First-principles data

| crystal | space group | functional | result |
|---|---|---|---|
| Sr2AgGa3Al4 | P-4m2 | DFT-r2SCAN | unit-cell volume 212.0 Å³; number of atoms in the cell 10 |
| ZnNi2O4 | Fd-3m | CHGNet 0.3.0 (machine-learned potential) | unit cell volume 577.6 Å³; number of atoms in the cell 56; volume per atom 10.31 Å³ |
| Mg5S3Te2 | I-4m2 | PET-OMat-S (machine-learned potential) | unit cell volume 542.9 Å³; number of atoms in the cell 20 |
| GaS (gallium(II) sulfide) | R3m | PBE+D3(BJ) | unit cell volume (hexagonal axes, Z = 6) 256.6 Å³ |
| cubic rhodium silicide | P213 | DFT-PBE | unit cell volume (8 atoms) 105.0 Å³; volume per atom 13.12 Å³ |
| InGaAl4As6 | C222 | GFN1-xTB (tight binding) | unit-cell volume (Z = 2) 543.0 Å³; volume per atom 22.63 Å³ |
| Sc2InAuSe4 | P2/m | DFT (LDA) | unit-cell volume (Z = 1) 174.2 Å³ |
| Ba2MoWO6 | Fm-3m | MS-PBEl | unit cell volume 547.8 Å³; number of atoms in the cell 40 |
| 3C-silicon carbide | F-43m | DFT (LDA) | unit cell volume (8 atoms) 80.59 Å³ |
| La2C2Se | C2/c | DFT-r2SCAN | unit-cell volume (20 atoms) 438.4 Å³ |
| CdZn2STeSe | Cm | Stillinger-Weber (force field) | unit-cell volume (Z = 4) 608.8 Å³ |
| InSc3Ag2 | P4/mmm | TPSS | conventional cell volume (6 atoms) 123.6 Å³ |